BaFTe2Y [P4/mmm] | r2SCAN+rVV10 | computed minimum direct band gap 1.12 eV | computed E_gap with SO coupling 1.10 eV
AlAsS3 [C2/m] | HSE06 hybrid DFT | computed minimum direct band gap 2.24 eV | computed E_gap with SO coupling 2.24 eV
AlB3F2O6Sr [P2_1/c] | HSE06 hybrid DFT | computed minimum direct band gap 7.84 eV | computed E_gap with SO coupling 7.84 eV
K2NiF4-type rubidium tetrafluorozincate | HSE06 hybrid DFT | computed minimum direct band gap 7.95 eV | computed E_gap with SO coupling 6.80 eV